Formula, Space group, Theory, V/N [Å³ per atom]
ordered CsI0.75Br0.25, #229, PBEsol, 44.3
Al2CuIr, #123, PBEsol, 13.1